Simulation summary

r2SCAN+rVV10 predicts that Li3CuS2 in Ibam has a cell volume of 379.0 Å³ and a number of atoms in the cell of 24.
r²SCAN predicts that MoAl in P4/nmm has a volume of the unit cell (Z = 2) of 60.89 Å³.
r2SCAN+D3(BJ) predicts that monoclinic Tl6Al2Ga4S3Se9 in Cm, monoclinic has a volume of the conventional unit cell (Z = 2) of 1296 Å³ and a volume per atom of 26.99 Å³.
r²SCAN gives tetragonal Al2PAs in P4/mmm, tetragonal a volume of the unit cell of 68.40 Å³ and a number of atoms in the cell of 4.
r2SCAN+SOC predicts that tetragonal BaGa4Zn3 in P4/mmm, tetragonal has a conventional cell volume (Z = 1) of 161.6 Å³.
BLYP predicts that L12 PdAu3 in Pm-3m, cubic has a unit cell volume of 74.32 Å³, a number of atoms in the cell of 4 and a volume per atom of 18.58 Å³.
r²SCAN predicts that rhombohedral HfZrN2 in R3m, rhombohedral has a unit cell volume (hexagonal axes) of 178.9 Å³ and a number of formula units Z of 3.
HSEsol gives KZnSb in P63/mmc a conventional cell volume of 183.5 Å³ and a number of atoms in the cell of 6.
r2SCAN+U predicts that monoclinic EuCrF5 in P21/c, monoclinic has a cell volume V (28 atoms) of 427.8 Å³.
r²SCAN gives trigonal RbIrPO6 in P312, trigonal a unit-cell volume of 131.2 Å³, a number of atoms in the cell of 9 and a volume per atom of 14.58 Å³.
r2SCAN+rVV10 gives Ta6CSb in R-3 a cell volume V (hexagonal axes, Z = 3) of 405.9 Å³.
r²SCAN gives MgGa2S4 in C2/c a cell volume (84 atoms) of 1769 Å³.
PBEsol+U gives Fe2PbO4 spinel (remark: not the ground state) a cell volume of 719.4 Å³ and a number of formula units Z of 8.
GGA-PBE predicts that monoclinic GaVMoO7 in Pm, monoclinic has a conventional cell volume (20 atoms) of 660.6 Å³.
PBE+D3 gives In2GaP3 in P3m1 a unit cell volume of 145.9 Å³, a number of formula units Z of 1 and a volume per atom of 24.31 Å³.
GGA-PBEsol predicts that ZnTe in F-43m has a conventional cell volume of 223.8 Å³ and a number of atoms in the cell of 8.